Sc4Si (P-1); DFT-r2SCAN; theoretical density: 3.12 g/cm³; formation energy ΔE_cp relative to the most competing phases: 49 meV per atom; cohesive energy: 4.54 eV atom⁻¹; N(E_F): 0.75 per eV per atom
orthorhombic BiMnS₂Cl (Pnma); DFT-r2SCAN; Bi-projected mean phonon frequency: 76 cm^-1; Mn-projected mean phonon frequency: 132 cm^-1; S-projected mean phonon frequency: 229 cm^-1; Cl-projected mean phonon frequency: 143 cm^-1